| Crystal | Space group | Case | Functional | Remark | Result |
|---|---|---|---|---|---|
| SrMgSi | Pnma | conduction-band electrons | r2SCAN + spin-orbit coupling | The undoped crystal's own electrons and holes change the coefficient by 10 μV/K or more up to 10¹⁸ per cm³ at 300 K, up to 10¹⁹ at 600 K and up to 10²⁰ at 900 K, and the second set's often at heavier doping and lower temperature too. Those values hang on the gap, and on giving electrons and holes the same relaxation time. r2SCAN usually makes a gap too narrow. HSE06 gives these bands a gap of 0.35 eV | (S²σ/τ)_max at T = 300 K 13 ×10¹⁰ W/(m K² s); (S²σ/τ)_max at T = 600 K 40 ×10¹⁰ W/(m K² s); (S²σ/τ)_max at T = 900 K 67 ×10¹⁰ W/(m K² s) |
| Ba3Al2P4 | Pnma | p-type transport | r2SCAN + spin-orbit coupling | - | (S²σ/τ)_max at T = 300 K 6.8 ×10¹⁰ W/(m K² s); (S²σ/τ)_max at T = 600 K 13 ×10¹⁰ W/(m K² s); (S²σ/τ)_max at T = 900 K 17 ×10¹⁰ W/(m K² s) |
| BaCa2BiAs | P4mm | p-type transport | HSE06 + spin-orbit coupling | - | (S²σ/τ)_max at T = 300 K 6.7 ×10¹⁰ W/(m K² s); (S²σ/τ)_max at T = 600 K 15 ×10¹⁰ W/(m K² s); (S²σ/τ)_max at T = 900 K 17 ×10¹⁰ W/(m K² s) |
| ordered HfSe0.5S1.5 | P-3m1 | conduction-band electrons | r2SCAN + spin-orbit coupling | The undoped crystal's own electrons and holes change the coefficient by 10 μV/K or more up to 10¹⁸ per cm³ at 900 K, and the second set's often at heavier doping and lower temperature too. Those values hang on the gap, and on giving electrons and holes the same relaxation time. r2SCAN usually makes a gap too narrow. HSE06 gives these bands a gap of 1.44 eV | (S²σ/τ)_max at T = 300 K 15 ×10¹⁰ W/(m K² s); (S²σ/τ)_max at T = 600 K 48 ×10¹⁰ W/(m K² s); (S²σ/τ)_max at T = 900 K 82 ×10¹⁰ W/(m K² s) |
| Y3CuO6 | P-1 | conduction-band electrons | HSE06 + spin-orbit coupling | - | (S²σ/τ)_max at T = 300 K 9.4 ×10¹⁰ W/(m K² s); (S²σ/τ)_max at T = 600 K 18 ×10¹⁰ W/(m K² s); (S²σ/τ)_max at T = 900 K 23 ×10¹⁰ W/(m K² s) |
| HfTi2Pt4Sb4 | I-42m | p-type transport | HSE06 + spin-orbit coupling | - | peak relaxation-time-normalized power factor at 300 K with S at least 100 μV K⁻¹ in absolute value 16 ×10¹⁰ W/(m K² s) |
| RbBa4Sb3O | I4/mcm | p-type transport | HSE06 + spin-orbit coupling | - | (S²σ/τ)_max at T = 300 K 9.2 ×10¹⁰ W/(m K² s); (S²σ/τ)_max at T = 600 K 16 ×10¹⁰ W/(m K² s); (S²σ/τ)_max at T = 900 K 17 ×10¹⁰ W/(m K² s) |
| BaLaAgTe2Se | Cmcm | holes | r2SCAN + spin-orbit coupling | - | (S²σ/τ)_max at T = 300 K 6.4 ×10¹⁰ W/(m K² s); (S²σ/τ)_max at T = 600 K 16 ×10¹⁰ W/(m K² s); (S²σ/τ)_max at T = 900 K 26 ×10¹⁰ W/(m K² s) |
| Sr2ZnS3 | Pnma | conduction-band electrons | r2SCAN + spin-orbit coupling | - | peak relaxation-time-normalized power factor at 900 K with S at least 100 μV K⁻¹ in absolute value 19 ×10¹⁰ W/(m K² s) |
| wolframite indium niobate | - | conduction-band electrons | HSE06 + spin-orbit coupling | - | (S²σ/τ)_max at T = 300 K 17 ×10¹⁰ W/(m K² s); (S²σ/τ)_max at T = 600 K 36 ×10¹⁰ W/(m K² s); (S²σ/τ)_max at T = 900 K 48 ×10¹⁰ W/(m K² s) |
| Ag2MgSiTe4 | I-42m | p-type transport | r2SCAN + spin-orbit coupling | The undoped crystal's own electrons and holes change the coefficient by 10 μV/K or more up to 10¹⁸ per cm³ at 900 K, and the second set's often at heavier doping and lower temperature too. Those values hang on the gap, and on giving electrons and holes the same relaxation time. r2SCAN usually makes a gap too narrow. HSE06 gives these bands a gap of 1.22 eV | (S²σ/τ)_max at T = 300 K 10 ×10¹⁰ W/(m K² s); (S²σ/τ)_max at T = 600 K 30 ×10¹⁰ W/(m K² s); (S²σ/τ)_max at T = 900 K 48 ×10¹⁰ W/(m K² s) |
| BaAuTeF | P4/nmm | holes | HSE06 + spin-orbit coupling | - | peak relaxation-time-normalized power factor at 600 K with S at least 100 μV K⁻¹ in absolute value 12 ×10¹⁰ W/(m K² s) |